First-principles data

We ran r²SCAN on Sr2MgH6 (P-3m1) and found that its modulus of rigidity (G) is 39.4 GPa, its modulus of elasticity is 92.3 GPa, its Poisson's ratio σ is 0.17, its D_calc is 3.15 g/cm³, its bulk modulus is 46.8 GPa and its universal anisotropic index is 0.19. When the (311) surface of Ni2GeO4 (Fd-3m) (ending in half a plane of Ni over 4 O) is calculated with r2SCAN+U, the calculated energy gap at the surface is 1.16 eV. When Ho₂Fe₂Si₂C (C2/m, No. 12) is calculated with r²SCAN (remark: With all its spins parallel, the crystal lies 32 meV per spin above this order in r2SCAN, which is far less than in the model. So its spins don't follow the model, and none of these values can be relied on), the average iron spin moment with its induced spin polarisation included is 1.29 μ_B. We ran HSE06 on RbReCl4 (Cmcm) and found that its calculated direct band gap is 1.67 eV, its calculated SOC-corrected band gap is 1.63 eV and its calculated lowest direct energy gap with spin–orbit effects is 1.66 eV.